* tetragonal PrOs₂Si₂ (I4/mmm): DFT-r2SCAN bulk modulus B0 151 GPa
* Ag2CrV2S6 (C2/m): DFT-r2SCAN bulk modulus B0 60 GPa